{"formula": "M'-YTaO4", "sg": "P2/c", "xc": "PBEsol", "volume of the unit cell [Å³]": 144.7, "number of formula units Z": 2}
{"formula": "Cu3S2Te", "sg": "No. 12", "xc": "HSE06", "cell volume V (24 atoms) [Å³]": 468.7}
{"formula": "zinc-blende GaAs", "sg": "F-43m", "xc": "SCAN", "cell volume (Z = 4) [Å³]": 182.6}
{"formula": "rock-salt ClLi", "xc": "r2SCAN+D4", "unit cell volume [Å³]": 132.0, "number of formula units Z": 4, "volume per atom [Å³]": 16.50}